Calculated properties

We ran r2SCAN+rVV10 on GaSiAsS [P3m1, No. 156] and found that its root-mean-square displacement of Ga along one axis at 0 K is 0.045 angstrom, its root-mean-square displacement of Si along one axis at 0 K is 0.050 angstrom, its root-mean-square displacement of As along one axis at 0 K is 0.043 angstrom and its root-mean-square displacement of S along one axis at 0 K is 0.052 angstrom.

When InN [F-43m] is calculated with DFT (r2SCAN), the root-mean-square displacement of In along one axis at 0 K is 0.035 angstrom and the root-mean-square displacement of N along one axis at 0 K is 0.053 angstrom.

We ran DFT (r2SCAN) on monoclinic MgB12C2 and found that its root-mean-square displacement of Mg along one axis at 0 K is 0.053 angstrom, its root-mean-square displacement of B along one axis at 0 K is 0.049 angstrom and its root-mean-square displacement of C along one axis at 0 K is 0.046 angstrom.

We ran DFT (r2SCAN) on Ba3MgRu2O9 [P63/mmc] and found that its root-mean-square displacement of Ba along one axis at 0 K is 0.036 angstrom, its root-mean-square displacement of Mg along one axis at 0 K is 0.049 angstrom, its root-mean-square displacement of Ru along one axis at 0 K is 0.030 angstrom and its root-mean-square displacement of O along one axis at 0 K is 0.058 angstrom.

When SrPd3O4 [Pm-3n, No. 223] is calculated with DFT (r2SCAN), the root-mean-square displacement of Sr along one axis at 0 K is 0.036 angstrom, the root-mean-square displacement of Pd along one axis at 0 K is 0.032 angstrom and the root-mean-square displacement of O along one axis at 0 K is 0.052 angstrom.

We ran DFT (r2SCAN) on sodium orthoborate [P2_1/c, No. 14] and found that its root-mean-square displacement of Na along one axis at 0 K is 0.064 angstrom, its root-mean-square displacement of B along one axis at 0 K is 0.055 angstrom and its root-mean-square displacement of O along one axis at 0 K is 0.064 angstrom.

When NaBrO2·3H2O [P-1, No. 2] is calculated with r2SCAN+rVV10, the root-mean-square displacement of Na along one axis at 0 K is 0.069 angstrom, the root-mean-square displacement of H along one axis at 0 K is 0.139 angstrom, the root-mean-square displacement of Br along one axis at 0 K is 0.060 angstrom and the root-mean-square displacement of O along one axis at 0 K is 0.078 angstrom.